First-principles data

* hexagonal Zr2GeTe (P63/mmc), spin-orbit: if heavy: the bands' velocities (r²SCAN, with PBEsol's spin-orbit correction) unscreened plasma frequency (r2SCAN, spin-orbit corrected where applicable) 2.37 eV